Computed values

r2SCAN + spin-orbit coupling run on Cs2TlCrI6 [Fm-3m, cubic] finished: m_orb(Cr) for M ∥ [1 1 −1] = 0.053 μB, m_orb(Cr) for M ∥ [1 −1 0] = 0.053 μB
r2SCAN + spin-orbit coupling run on Cr2CoRu [Immm, orthorhombic] finished: Co orbital moment for magnetization along the c axis = 0.072 μB, orbital magnetic moment of cobalt with spins along the a axis = 0.066 μB
r2SCAN + spin-orbit coupling run on ScTiAg4 [P4/mmm, tetragonal] finished: orbital magnetic moment of titanium with spins along the a axis = -0.008 μB
r2SCAN + spin-orbit coupling run on WMnRh6 [P4/mmm, tetragonal] finished: W orbital moment for magnetization along the c axis = 0.000 μB, orbital magnetic moment of tungsten with spins along the a axis = -0.007 μB
r2SCAN + spin-orbit coupling run on MoFeAs [Pnma] finished: orbital magnetic moment of iron with spins along the a axis = 0.047 μB, Fe orbital moment for magnetization along the b axis = 0.050 μB
r2SCAN + spin-orbit coupling run on YTa2Fe2 [I4/mmm] finished: Fe orbital moment for magnetization along the c axis = 0.039 μB
r2SCAN + spin-orbit coupling run on TaCoPd2 [Amm2, orthorhombic] finished: orbital magnetic moment of cobalt with spins along the a axis = 0.070 μB
r2SCAN + spin-orbit coupling run on MnIr3 [Pmm2, orthorhombic] finished: Mn orbital moment for magnetization along the c axis = 0.064 μB, Mn orbital moment for magnetization along the b axis = 0.069 μB
r2SCAN + spin-orbit coupling run on Ti2FeCoPt2Al2 [P-4m2] finished: Ti orbital moment for magnetization along the c axis = -0.005 μB, orbital magnetic moment of titanium with spins along the a axis = 0.000 μB
r2SCAN + spin-orbit coupling run on spinel CuCr2Se4 finished: orbital magnetic moment of copper with spins along the a axis = 0.014 μB, orbital magnetic moment of chromium with spins along the a axis = -0.009 μB, orbital magnetic moment of selenium with spins along the a axis = 0.004 μB
r2SCAN + spin-orbit coupling run on Ni14PtAl [Amm2, orthorhombic] finished: Pt orbital moment for magnetization along the c axis = 0.039 μB, orbital magnetic moment of platinum with spins along the a axis = 0.039 μB
r2SCAN + spin-orbit coupling run on KLiCoO3 [Cmcm, orthorhombic] finished: Co orbital moment for magnetization along the c axis = 0.042 μB, orbital magnetic moment of cobalt with spins along the a axis = 0.040 μB
r2SCAN + spin-orbit coupling run on TiCrGaC [P-6m2] finished: Ti orbital moment for magnetization along the c axis = -0.002 μB, orbital magnetic moment of titanium with spins along the a axis = -0.002 μB, orbital magnetic moment of chromium with spins along the a axis = -0.014 μB
r2SCAN + spin-orbit coupling run on VNi5Rh2 [Pbam, orthorhombic] finished: V orbital moment for magnetization along the c axis = -0.004 μB, orbital magnetic moment of vanadium with spins along the a axis = -0.005 μB
r2SCAN + spin-orbit coupling run on ZrFe4Rh [F-43m] finished: orbital magnetic moment of zirconium with spins along the a axis = -0.017 μB, orbital magnetic moment of iron with spins along the a axis = 0.048 μB, orbital magnetic moment of rhodium with spins along the a axis = 0.093 μB
r2SCAN + spin-orbit coupling run on Co2Zn2Ga [P4/mbm, tetragonal] finished: Co orbital moment for magnetization along the c axis = 0.050 μB, orbital magnetic moment of cobalt with spins along the a axis = 0.056 μB
r2SCAN + spin-orbit coupling run on Ni2Pd3Au [P4/mmm, tetragonal] finished: Ni orbital moment for magnetization along the c axis = 0.086 μB, orbital magnetic moment of nickel with spins along the a axis = 0.086 μB
r2SCAN + spin-orbit coupling run on NbCo4Ga [F-43m] finished: orbital magnetic moment of niobium with spins along the a axis = -0.015 μB, orbital magnetic moment of cobalt with spins along the a axis = 0.074 μB
r2SCAN + spin-orbit coupling run on MnCoZn [I4mm, tetragonal] finished: Co orbital moment for magnetization along the c axis = 0.046 μB, orbital magnetic moment of cobalt with spins along the a axis = 0.055 μB
r2SCAN + spin-orbit coupling run on ferrite (iron) finished: orbital magnetic moment of iron with spins along the a axis = 0.037 μB
r2SCAN + spin-orbit coupling run on NiPd14Ga [Amm2, orthorhombic] finished: Ni orbital moment for magnetization along the c axis = 0.066 μB, Ni orbital moment for magnetization along the b axis = 0.071 μB
r2SCAN + spin-orbit coupling run on Sr6ScCr(BO3)6 [R-3, rhombohedral] finished: Cr orbital moment for magnetization along the c axis = -0.025 μB, orbital magnetic moment of chromium with spins along the a axis = -0.025 μB
r2SCAN + spin-orbit coupling run on Zr4CoP [P4/mcc, tetragonal] finished: orbital magnetic moment of zirconium with spins along the a axis = -0.002 μB, orbital magnetic moment of cobalt with spins along the a axis = 0.019 μB
r2SCAN + spin-orbit coupling run on Hf3Fe2Co [P4/mmm, tetragonal] finished: Co orbital moment for magnetization along the b axis = 0.062 μB, orbital magnetic moment of iron with spins along the a axis = 0.006 μB, orbital magnetic moment of cobalt with spins along the a axis = 0.057 μB